Within r2SCAN+rVV10, HfSe5 (space group Cmcm) is found to have a shortest interlayer contact of 3.94 Å. V3SBr4Cl3 (space group Cm) was studied in r2SCAN+U+rVV10, where its shortest interlayer contact equals 3.70 Å.